Simulation summary

When BaTl3 [Cmcm] is calculated with r2SCAN, the 44 component of the elastic stiffness tensor in Voigt notation is 14.6 GPa, the 55 component of the elastic stiffness tensor in Voigt notation is 12.5 GPa and the 66 component of the elastic stiffness tensor in Voigt notation is 15.0 GPa.
When tetragonal Au4SnBi2Sb (gold tin bismuth antimonide) [I4/mmm] is calculated with r²SCAN+rVV10, the PDOS(E_F) of gold 5d orbitals per eV per atom of Au is 0.10, the PDOS(E_F) of tin 5s orbitals per eV per atom of Sn is 0.047, the PDOS(E_F) of tin 5p orbitals per eV per atom of Sn is 0.51, the PDOS(E_F) of bismuth 6s orbitals per eV per atom of Bi is 0.026, the PDOS(E_F) of bismuth 6p orbitals per eV per atom of Bi is 0.60 and the PDOS(E_F) of antimony 5s orbitals per eV per atom of Sb is 0.036.
When orthorhombic K3LiP2O7 [C2221] is calculated with r2SCAN, the principal EFG component V_zz at the Li site is 0.079 ×10²¹ V/m², the (V_xx − V_yy)/V_zz at the Li site is 0.72, the abs(C_Q) for Li is 0.076 MHz, the frequency of the uppermost Li NQR line is 0.041 MHz, the principal EFG component V_zz at the P site is 6.60 ×10²¹ V/m² and the (V_xx − V_yy)/V_zz at the P site is 0.13.
We ran r2SCAN on TaVMo6 [Cmmm] and found that its shortest Mo–Mo bond length is 2.70 angstrom, its first-neighbor distance r(V–Mo) is 2.70 angstrom and its first-neighbor distance r(Ta–Mo) is 2.73 angstrom.